Calculated properties

Formula; Space group; System; Functional; Remark; Result; experiment
orthorhombic IrO(OH); Pnma; -; r2SCAN+rVV10; -; "volumetric mass density 10.80 g/cm3; atomization energy per atom 4.71 eV/atom"; -
orthorhombic ordered Ba0.75Ca0.25O; Amm2; -; r²SCAN; -; volumetric mass density 5.34 g/cm3; -
SrPb2Bi; P4/mmm; -; r2SCAN+rVV10; -; "volumetric mass density 9.46 g/cm3; decomposition energy (negative if stable) 27 meV atom⁻¹; atomization energy per atom 3.16 eV/atom; electronic density of states at the Fermi level N(E_F) 0.61 per eV per atom"; -
orthorhombic Si3Se2S4; Fdd2; -; r2SCAN+rVV10; -; "volumetric mass density 2.77 g/cm3; decomposition energy (negative if stable) 21 meV atom⁻¹; atomization energy per atom 4.22 eV/atom"; -
SmPd3Al9; R32; -; r²SCAN; -; "volumetric mass density 5.15 g/cm3; decomposition energy (negative if stable) -12 meV atom⁻¹; electronic density of states at the Fermi level N(E_F) 0.16 per eV per atom"; -
cryolite-type Na3YF6; P21/c; -; r2SCAN+rVV10; -; "volumetric mass density 3.28 g/cm3; decomposition energy (negative if stable) 77 meV atom⁻¹; atomization energy per atom 4.86 eV/atom"; -
monoclinic SrLa2Cu2ZnTe3Se3; Cm; -; r2SCAN+rVV10; -; "volumetric mass density 5.67 g/cm3; decomposition energy (negative if stable) 129 meV atom⁻¹; atomization energy per atom 4.29 eV/atom"; -
tetragonal Rh7IrAl8; P4/mmm; -; r²SCAN; -; "volumetric mass density 8.85 g/cm3; decomposition energy (negative if stable) 0 meV atom⁻¹; atomization energy per atom 5.77 eV/atom; electronic density of states at the Fermi level N(E_F) 0.24 per eV per atom"; -
2H-tantalum disulfide; -; spin-paired calculation; r2SCAN+rVV10; -; "volumetric mass density 7.00 g/cm3; electronic density of states at the Fermi level N(E_F) 0.757 per eV per atom"; TaS2 (hexagonal, P63/mmc): density = 6.86 g/cm³
orthorhombic SrMgH4; Cmc21; -; r²SCAN; -; "volumetric mass density 2.59 g/cm3; decomposition energy (negative if stable) -6 meV atom⁻¹; atomization energy per atom 2.63 eV/atom"; -
melt-quenched amorphous Ti0.56Zr0.44Ox; -; -; r2SCAN+rVV10; a learned potential made the glass; "gravimetric density 4.766 g/cm3; modulus of elasticity 145.169 GPa; mean cation coordination number 6.275; mean bond distance 2.044 angstrom; per-atom formation energy -3.466 eV/atom"; -
monoclinic LiFe21O32; C2; -; r2SCAN+U; -; "volumetric mass density 4.80 g/cm3; decomposition energy (negative if stable) 22 meV atom⁻¹"; -
tetragonal Ti5Al3; I4/mcm; -; r²SCAN; -; "volumetric mass density 3.96 g/cm3; atomization energy per atom 4.61 eV/atom; electronic density of states at the Fermi level N(E_F) 0.626 per eV per atom"; -
wurtzite aluminum arsenide; -; -; r²SCAN; -; "volumetric mass density 3.70 g/cm3; decomposition energy (negative if stable) 6 meV atom⁻¹; atomization energy per atom 3.85 eV/atom"; "AlAs (F-43m): cohesive energy = 178 kcal/mol; AlAs (zincblende, F-43m): density = 3.76 g/cm³ (calculated from lattice parameter)"
tetragonal CsPt2Si2; I4/mmm; -; r²SCAN; -; "volumetric mass density 7.70 g/cm3; decomposition energy (negative if stable) 85 meV atom⁻¹; atomization energy per atom 4.81 eV/atom; electronic density of states at the Fermi level N(E_F) 0.52 per eV per atom"; -
monoclinic Nb5Se8; C2/m; -; r2SCAN+rVV10; -; "volumetric mass density 6.72 g/cm3; decomposition energy (negative if stable) 36 meV atom⁻¹; atomization energy per atom 5.26 eV/atom; electronic density of states at the Fermi level N(E_F) 0.28 per eV per atom"; -